OFR2 run on MnFeGe [P63/mmc] finished: unit cell volume = 71.11 Å³, number of formula units Z = 2, volume per atom = 11.85 Å³